Compound; Symmetry; Theory; Result
trigonal GaSnSbO6; No. 163; DFT (r2SCAN); "electron density of states mass 0.22 m_e; effective density of conduction states at 300 K 2.6e+18 per cm³; distance to the next conduction band 2.90 eV; hole mass 5.7 m_e; hole density of states mass 22 m_e; effective density of valence states at 300 K 2.6e+21 per cm³"
monoclinic Pb2BiNbO6; No. 12; DFT (r2SCAN); hole mass (harmonic mean over directions) 0.490 m_e